Computed values

We ran r2SCAN on T′-Pr2CuO4 (I4/mmm) and found that its mean field temperature without 4f moments is 319 K, its Curie Weiss temperature without 4f moments is -333 K, its magnon bandwidth is 485 meV and its fastest magnon speed is 120 km/s.